Calculated properties

| Compound | Space group | Theory | Result |
|---|---|---|---|
| TaMo2 | I4/mmm | DFT-r2SCAN | ε2 at 0.5 eV excluding the intraband (Drude) term 42; ε2 at 0.75 eV excluding the intraband (Drude) term 37; ε2 at 1 eV excluding the intraband (Drude) term 42; ε2 at 1.25 eV excluding the intraband (Drude) term 35; ε2 at 1.5 eV excluding the intraband (Drude) term 30; ε2 at 2 eV excluding the intraband (Drude) term 24 |
| Ag3Au8Zn2 | Cmmm | DFT-r2SCAN | ε2 at 0.5 eV excluding the intraband (Drude) term 97; ε2 at 0.75 eV excluding the intraband (Drude) term 54; ε2 at 1 eV excluding the intraband (Drude) term 34; ε2 at 1.25 eV excluding the intraband (Drude) term 28; ε2 at 1.5 eV excluding the intraband (Drude) term 20; ε2 at 2 eV excluding the intraband (Drude) term 9.6 |
| YScRuRh | P4mm | DFT-r2SCAN | ε2 at 0.5 eV excluding the intraband (Drude) term 61; ε2 at 0.75 eV excluding the intraband (Drude) term 39; ε2 at 1 eV excluding the intraband (Drude) term 22; ε2 at 1.25 eV excluding the intraband (Drude) term 19; ε2 at 1.5 eV excluding the intraband (Drude) term 14; ε2 at 2 eV excluding the intraband (Drude) term 11 |
| cubic CaLaZnGe | F4̄3m, no. 216 | DFT-r2SCAN | ε2 at 3 eV excluding the intraband (Drude) term 11; ε2 at 5 eV excluding the intraband (Drude) term 5.3 |
| cubic AuIr₅S₈ | F4̄3m, no. 216 | DFT-r2SCAN | ε2 at 0.5 eV excluding the intraband (Drude) term 24; ε2 at 0.75 eV excluding the intraband (Drude) term 37; ε2 at 1 eV excluding the intraband (Drude) term 24; ε2 at 1.25 eV excluding the intraband (Drude) term 10; ε2 at 1.5 eV excluding the intraband (Drude) term 6.6; ε2 at 2 eV excluding the intraband (Drude) term 11 |
| cubic TiCo₄Rh | F4̄3m, no. 216 | DFT-r2SCAN | ε2 at 3 eV excluding the intraband (Drude) term 23; ε2 at 5 eV excluding the intraband (Drude) term 7.8 |
| tetragonal W₃Si₄ | I4/mmm, no. 139 | DFT-r2SCAN | ε2 at 3 eV excluding the intraband (Drude) term 16; ε2 at 5 eV excluding the intraband (Drude) term 19 |
| tetragonal Ba₂MgZn₃Ge₄ | P4̄m2, no. 115 | DFT-r2SCAN | ε2 at 3 eV excluding the intraband (Drude) term 19; ε2 at 5 eV excluding the intraband (Drude) term 7.2 |
| cubic VMn₂Ru | F4̄3m, no. 216 | DFT-r2SCAN | ε2 at 0.5 eV excluding the intraband (Drude) term 64; ε2 at 0.75 eV excluding the intraband (Drude) term 45; ε2 at 1 eV excluding the intraband (Drude) term 38; ε2 at 1.25 eV excluding the intraband (Drude) term 25; ε2 at 1.5 eV excluding the intraband (Drude) term 24; ε2 at 2 eV excluding the intraband (Drude) term 28 |
| trigonal Y₃Mg₂Ga | P3̄m1, no. 164 | DFT-r2SCAN | ε2 at 3 eV excluding the intraband (Drude) term 12; ε2 at 5 eV excluding the intraband (Drude) term 5.3 |
| orthorhombic NbMoPd₄ | Pmmm, no. 47 | DFT-r2SCAN | ε2 at 3 eV excluding the intraband (Drude) term 31; ε2 at 5 eV excluding the intraband (Drude) term 8.1 |
| orthorhombic La₂AgAl | Pmm2, no. 25 | DFT-r2SCAN | ε2 at 0.5 eV excluding the intraband (Drude) term 72; ε2 at 0.75 eV excluding the intraband (Drude) term 54; ε2 at 1 eV excluding the intraband (Drude) term 37; ε2 at 1.25 eV excluding the intraband (Drude) term 35; ε2 at 1.5 eV excluding the intraband (Drude) term 32; ε2 at 2 eV excluding the intraband (Drude) term 22 |